DFT results

Task: estimate the r2SCAN+rVV10 result for Ga2SiS (space group P-4m2, No. 115).
Answer: atomic volume 21.4 A^3/atom